Formula	Space group	System	Theory	Magnetic moment [μ_B/atom]
Na$_2$TiOS$_2$	#14	-	DFT-r2SCAN	0.0
CuAu-ordered In$_{0.5}$Ga$_{0.5}$Sb	-	-	r²SCAN+rVV10	0.0
Co$_3$PtNi$_2$	#10	-	DFT-PBEsol	1.1
Rb3ScU2Se6	C2/m	-	r²SCAN+rVV10	0.5
YbCo2Ge2	I4/mmm	-	DFT-r2SCAN	0.0
TiNb$_2$Mn$_3$	#123	-0.5% strain applied along the [100] axis	AM05	0.1
Zr$_2$CrNi$_9$	#123	-	DFT-r2SCAN	0.2
VWCr3	Cmcm	-	DFT-r2SCAN	0.0
Cu$_2$MnCl$_5$	#8	-	r²SCAN+U+rVV10	0.0
Ba2Cu7(AsO4)6	P-1	-	r²SCAN+U	0.0
K$_2$VBr$_3$F	#71	keeping the K$_2$VCl$_3$F lattice	DFT-r2SCAN	0.4
V$_2$MoTe$_6$	#2	-	rVV10	0.0